r2SCAN+DMFT at 600 K with a fixed double counting, paramagnetic, with an assumed rate for phonons gives Ni<sub>12</sub>Mn<sub>3</sub>Ta in P4/mmm a DMFT resistivity at 600 K of 124 μΩ·cm and a Seebeck coefficient S at T = 600 K from dynamical mean-field theory of 26.3 μV/K.
r2SCAN+DMFT at 600 K with a fixed double counting, paramagnetic, with an assumed rate for phonons gives MnThB<sub>4</sub> in Pbam (double counting: fixed, bands: r2scan, kelvin: 600) (remark: with mostly assumed scattering) a DMFT resistivity at 600 K of 137 μΩ·cm.